Calculated properties

We ran r²SCAN on RbEu(SO4)2 (C2/c) and found that its vibrational entropy at 50 K is 31 J/(mol K), its vibrational entropy at 100 K is 86 J/(mol K), its vibrational entropy at 200 K is 180 J/(mol K), its vibrational entropy at 298 K is 253 J/(mol K), its vibrational entropy at 600 K is 415 J/(mol K) and its vibrational entropy at 1000 K is 554 J/(mol K).
We ran r²SCAN on RbCrSe2 (R3m) and found that its vibrational entropy at 50 K is 18.0 J/(mol K), its vibrational entropy at 100 K is 54.8 J/(mol K), its vibrational entropy at 200 K is 111.2 J/(mol K), its vibrational entropy at 298 K is 148.0 J/(mol K), its vibrational entropy at 600 K is 216.0 J/(mol K) and its vibrational entropy at 1000 K is 266.8 J/(mol K).
We ran r²SCAN on In2SnTeO8 (Cmmm) and found that its vibrational entropy at 50 K is 13 J/(mol K), its vibrational entropy at 100 K is 55 J/(mol K), its vibrational entropy at 200 K is 146 J/(mol K), its vibrational entropy at 298 K is 227 J/(mol K), its vibrational entropy at 600 K is 403 J/(mol K) and its vibrational entropy at 1000 K is 548 J/(mol K).
We ran r²SCAN+U on InMoO$_{4}$ (C2/c, #15) and found that its vibrational entropy at 50 K is 7.2 J/(mol K), its vibrational entropy at 100 K is 28.8 J/(mol K), its vibrational entropy at 200 K is 75.6 J/(mol K), its vibrational entropy at 298 K is 116.4 J/(mol K), its vibrational entropy at 600 K is 205.8 J/(mol K) and its vibrational entropy at 1000 K is 278.4 J/(mol K).
We ran r²SCAN+rVV10 on MgHg$_{2}$CdSe$_{4}$ (I-42m, #121) and found that its vibrational entropy at 50 K is 84.0 J/(mol K), its vibrational entropy at 100 K is 165.6 J/(mol K), its vibrational entropy at 200 K is 280.8 J/(mol K), its vibrational entropy at 298 K is 355.2 J/(mol K), its vibrational entropy at 600 K is 491.2 J/(mol K) and its vibrational entropy at 1000 K is 592.8 J/(mol K).
When Sr6TeSe2S3 (C2/m) is calculated with r²SCAN+rVV10, the vibrational entropy at 50 K is 53 J/(mol K), the vibrational entropy at 100 K is 168 J/(mol K), the vibrational entropy at 200 K is 342 J/(mol K), the vibrational entropy at 298 K is 455 J/(mol K), the vibrational entropy at 600 K is 659 J/(mol K) and the vibrational entropy at 1000 K is 811 J/(mol K).
When Mn$_{3}$SiS$_{2}$F$_{6}$ (C2, #5) is calculated with r²SCAN+U, the vibrational entropy at 50 K is 26 J/(mol K), the vibrational entropy at 100 K is 86 J/(mol K), the vibrational entropy at 200 K is 199 J/(mol K), the vibrational entropy at 298 K is 289 J/(mol K), the vibrational entropy at 600 K is 475 J/(mol K) and the vibrational entropy at 1000 K is 623 J/(mol K).
When Cd2Ge2AsP3 (C2) is calculated with r²SCAN, the vibrational entropy at 50 K is 34.4 J/(mol K), the vibrational entropy at 100 K is 89.6 J/(mol K), the vibrational entropy at 200 K is 184.0 J/(mol K), the vibrational entropy at 298 K is 252.8 J/(mol K), the vibrational entropy at 600 K is 384.8 J/(mol K) and the vibrational entropy at 1000 K is 485.6 J/(mol K).
When platinum disulfide (PtS2) (R-3m, #166) is calculated with r²SCAN+rVV10, the vibrational entropy at 50 K is 6.9 J/(mol K), the vibrational entropy at 100 K is 20.7 J/(mol K), the vibrational entropy at 200 K is 51.0 J/(mol K), the vibrational entropy at 298 K is 75.3 J/(mol K), the vibrational entropy at 600 K is 123.9 J/(mol K) and the vibrational entropy at 1000 K is 161.4 J/(mol K). In experiments on PtS2 (P-3m1), the standard entropy is 74.7 J/(mol K) (298 K).
When Ag$_{2}$CuPS$_{4}$ (I-4, #82) is calculated with r²SCAN, the vibrational entropy at 50 K is 52.0 J/(mol K), the vibrational entropy at 100 K is 112.8 J/(mol K), the vibrational entropy at 200 K is 208.0 J/(mol K), the vibrational entropy at 298 K is 276.0 J/(mol K), the vibrational entropy at 600 K is 407.2 J/(mol K) and the vibrational entropy at 1000 K is 507.2 J/(mol K).
We ran r²SCAN on KLiSO4 (P31c) and found that its vibrational entropy at 50 K is 17.5 J/(mol K), its vibrational entropy at 100 K is 51.1 J/(mol K), its vibrational entropy at 200 K is 105.0 J/(mol K), its vibrational entropy at 298 K is 147.7 J/(mol K), its vibrational entropy at 600 K is 242.9 J/(mol K) and its vibrational entropy at 1000 K is 324.1 J/(mol K).
When CuAu-ordered copper indium sulfide (CuInS2) is calculated with r²SCAN, the vibrational entropy at 50 K is 18.4 J/(mol K), the vibrational entropy at 100 K is 48.8 J/(mol K), the vibrational entropy at 200 K is 98.0 J/(mol K), the vibrational entropy at 298 K is 132.8 J/(mol K), the vibrational entropy at 600 K is 199.6 J/(mol K) and the vibrational entropy at 1000 K is 249.6 J/(mol K).
We ran r²SCAN on cubic Cu$_{3}$B$_{7}$O$_{13}$Br and found that its vibrational entropy at 50 K is 24 J/(mol K), its vibrational entropy at 100 K is 74 J/(mol K), its vibrational entropy at 200 K is 187 J/(mol K), its vibrational entropy at 298 K is 298 J/(mol K), its vibrational entropy at 600 K is 586 J/(mol K) and its vibrational entropy at 1000 K is 854 J/(mol K).
We ran r²SCAN on Mg3Se2S (Immm) and found that its vibrational entropy at 50 K is 12.0 J/(mol K), its vibrational entropy at 100 K is 52.8 J/(mol K), its vibrational entropy at 200 K is 129.0 J/(mol K), its vibrational entropy at 298 K is 182.4 J/(mol K), its vibrational entropy at 600 K is 283.2 J/(mol K) and its vibrational entropy at 1000 K is 358.8 J/(mol K).
We ran r²SCAN on LaY$_{3}$Sc$_{4}$O$_{12}$ (Pm, #6) and found that its vibrational entropy at 50 K is 22 J/(mol K), its vibrational entropy at 100 K is 90 J/(mol K), its vibrational entropy at 200 K is 252 J/(mol K), its vibrational entropy at 298 K is 396 J/(mol K), its vibrational entropy at 600 K is 702 J/(mol K) and its vibrational entropy at 1000 K is 946 J/(mol K).
We ran r²SCAN on MgZn2Se3 (Cc) and found that its vibrational entropy at 50 K is 27.0 J/(mol K), its vibrational entropy at 100 K is 75.6 J/(mol K), its vibrational entropy at 200 K is 154.8 J/(mol K), its vibrational entropy at 298 K is 209.4 J/(mol K), its vibrational entropy at 600 K is 310.2 J/(mol K) and its vibrational entropy at 1000 K is 386.4 J/(mol K).